Simulation summary

## MgNi4Ga3 (space group R-3m)
PBEsol+DMFT results
electronic specific heat coefficient: 8.304 mJ/(mol K²)

## TaVCo10Cu4 (space group Cmmm)
PBEsol+DMFT results
electronic specific heat coefficient: 123.74 mJ/(mol K²)